{"compound": "epsilon-tantalum nitride", "space_group": "P6̄2m", "method": "r²SCAN", "volume of the unit cell [Å³]": 68.16, "number of formula units Z": 3}
{"compound": "δ-yttrium dihydride", "space_group": "Fm3̄m", "method": "r²SCAN", "cell volume V (Z = 4) [Å³]": 140.7}